DFT results

When LaYPd5Si2 (space group No. 123) is calculated with r2SCAN, the mean Bader basin volume V_Bader of La is 18.4 Å^3, the mean Bader basin volume V_Bader of Y is 15.0 Å^3, the mean Bader basin volume V_Bader of Pd is 19.3 Å^3 and the mean Bader basin volume V_Bader of Si is 15.1 Å^3.

When Y3CSb (space group No. 63) is calculated with r2SCAN, the mean Bader basin volume V_Bader of Y is 17.9 Å^3, the mean Bader basin volume V_Bader of C is 21.8 Å^3 and the mean Bader basin volume V_Bader of Sb is 41.9 Å^3.

We ran r2SCAN on europium thioaluminate (space group No. 66) and found that its mean Bader basin volume V_Bader of Eu is 21.2 Å^3, its mean Bader basin volume V_Bader of Al is 5.1 Å^3 and its mean Bader basin volume V_Bader of S is 32.1 Å^3.

When Ca2Ag3Sn4 (space group No. 69) is calculated with r2SCAN, the mean Bader basin volume V_Bader of Ca is 15.6 Å^3, the mean Bader basin volume V_Bader of Ag is 23.6 Å^3 and the mean Bader basin volume V_Bader of Sn is 29.1 Å^3.

We ran r2SCAN on Ra2YbSbO6 (space group No. 225) and found that its mean Bader basin volume V_Bader of Ra is 24.8 Å^3, its mean Bader basin volume V_Bader of Yb is 11.9 Å^3, its mean Bader basin volume V_Bader of Sb is 8.9 Å^3 and its mean Bader basin volume V_Bader of O is 13.6 Å^3.

We ran r2SCAN on Na2Sr2TeO6 (space group No. 12) and found that its mean Bader basin volume V_Bader of Na is 9.8 Å^3, its mean Bader basin volume V_Bader of Sr is 17.9 Å^3, its mean Bader basin volume V_Bader of Te is 8.8 Å^3 and its mean Bader basin volume V_Bader of O is 18.5 Å^3.

We ran r2SCAN on La2AuIn3 (space group No. 25) and found that its mean Bader basin volume V_Bader of La is 24.5 Å^3, its mean Bader basin volume V_Bader of Au is 29.4 Å^3 and its mean Bader basin volume V_Bader of In is 28.5 Å^3.

When Nd2Fe15Co2 (space group No. 166) is calculated with r2SCAN, the mean Bader basin volume V_Bader of Nd is 18.4 Å^3, the mean Bader basin volume V_Bader of Fe is 13.6 Å^3 and the mean Bader basin volume V_Bader of Co is 13.0 Å^3.

We ran r2SCAN on Sc20O19 (space group I4/m) and found that its mean Bader basin volume V_Bader of Sc is 10.4 Å^3 and its mean Bader basin volume V_Bader of O is 12.3 Å^3.

We ran r2SCAN on Ca3HfNb3N8 (space group R-3m) and found that its mean Bader basin volume V_Bader of Ca is 11.8 Å^3, its mean Bader basin volume V_Bader of Hf is 10.1 Å^3, its mean Bader basin volume V_Bader of Nb is 10.3 Å^3 and its mean Bader basin volume V_Bader of N is 14.7 Å^3.

We ran r2SCAN on Cu6GaGe (space group No. 187) and found that its mean Bader basin volume V_Bader of Cu is 11.7 Å^3, its mean Bader basin volume V_Bader of Ga is 13.0 Å^3 and its mean Bader basin volume V_Bader of Ge is 14.8 Å^3.

When Tl3In3GeBr8 (space group No. 166) is calculated with r2SCAN+rVV10, the mean Bader basin volume V_Bader of Tl is 33.0 Å^3, the mean Bader basin volume V_Bader of In is 31.8 Å^3, the mean Bader basin volume V_Bader of Ge is 18.2 Å^3 and the mean Bader basin volume V_Bader of Br is 38.2 Å^3.

When Pt3Sn2 (space group Cmcm) is calculated with r2SCAN, the mean Bader basin volume V_Bader of Pt is 20.6 Å^3 and the mean Bader basin volume V_Bader of Sn is 16.4 Å^3.

We ran r2SCAN+U on ZnNpF6·3H2O (space group C2/c) and found that its mean Bader basin volume V_Bader of Zn is 8.6 Å^3, its mean Bader basin volume V_Bader of Np is 14.7 Å^3, its mean Bader basin volume V_Bader of O is 16.7 Å^3, its mean Bader basin volume V_Bader of H is 1.8 Å^3 and its mean Bader basin volume V_Bader of F is 13.5 Å^3.

We ran r2SCAN+rVV10 on NiIn2SnTe (space group No. 123) and found that its mean Bader basin volume V_Bader of Ni is 15.4 Å^3, its mean Bader basin volume V_Bader of In is 22.5 Å^3, its mean Bader basin volume V_Bader of Sn is 24.2 Å^3 and its mean Bader basin volume V_Bader of Te is 38.6 Å^3.

We ran r2SCAN on Ca3RuGa3 (space group No. 12) and found that its mean Bader basin volume V_Bader of Ca is 15.6 Å^3, its mean Bader basin volume V_Bader of Ru is 26.3 Å^3 and its mean Bader basin volume V_Bader of Ga is 30.4 Å^3.

We ran r2SCAN+rVV10 on Cs3ScAs2 (space group No. 72) and found that its mean Bader basin volume V_Bader of Cs is 41.1 Å^3, its mean Bader basin volume V_Bader of Sc is 13.1 Å^3 and its mean Bader basin volume V_Bader of As is 48.6 Å^3.

We ran r2SCAN+rVV10 on NaSrBiSe3 (space group P21/m) and found that its mean Bader basin volume V_Bader of Na is 9.9 Å^3, its mean Bader basin volume V_Bader of Sr is 19.2 Å^3, its mean Bader basin volume V_Bader of Bi is 24.3 Å^3 and its mean Bader basin volume V_Bader of Se is 38.2 Å^3.

When PdAuZn2 (space group No. 225) is calculated with r2SCAN, the mean Bader basin volume V_Bader of Pd is 16.9 Å^3, the mean Bader basin volume V_Bader of Au is 19.6 Å^3 and the mean Bader basin volume V_Bader of Zn is 11.2 Å^3.

When KTlZnCl6 (space group No. 149) is calculated with r2SCAN+rVV10, the mean Bader basin volume V_Bader of K is 21.6 Å^3, the mean Bader basin volume V_Bader of Tl is 17.7 Å^3, the mean Bader basin volume V_Bader of Zn is 10.3 Å^3 and the mean Bader basin volume V_Bader of Cl is 32.2 Å^3.

When Cs3K3HgF8 (space group No. 166) is calculated with r2SCAN, the mean Bader basin volume V_Bader of Cs is 34.0 Å^3, the mean Bader basin volume V_Bader of K is 20.1 Å^3, the mean Bader basin volume V_Bader of Hg is 18.9 Å^3 and the mean Bader basin volume V_Bader of F is 17.3 Å^3.

We ran r2SCAN+U on NaAc2MnO6 (space group P21/c) and found that its mean Bader basin volume V_Bader of Na is 6.7 Å^3, its mean Bader basin volume V_Bader of Mn is 6.4 Å^3, its mean Bader basin volume V_Bader of Ac is 20.6 Å^3 and its mean Bader basin volume V_Bader of O is 13.0 Å^3.

We ran r2SCAN on CaLa2Ru (space group No. 160) and found that its mean Bader basin volume V_Bader of Ca is 44.5 Å^3, its mean Bader basin volume V_Bader of La is 33.9 Å^3 and its mean Bader basin volume V_Bader of Ru is 31.3 Å^3.

When Sr5Rh (space group No. 51) is calculated with r2SCAN, the mean Bader basin volume V_Bader of Sr is 40.7 Å^3 and the mean Bader basin volume V_Bader of Rh is 55.5 Å^3.